First-principles data

1. AlBa2LaO5 (Fmmm, #69): r²SCAN+rVV10 conventional cell volume (Z = 8) 1126 Å³
2. Tl2CuVSe4 (C2): r²SCAN+rVV10 conventional cell volume 420.6 Å³, number of formula units Z 2
3. Li3Sb (Fm-3m, #225): DFT (r2SCAN) conventional cell volume (Z = 4) 278.7 Å³
4. AuScO2 (R-3m): r²SCAN+rVV10 conventional cell volume (hexagonal axes, Z = 3) 163.7 Å³, volume per atom 13.64 Å³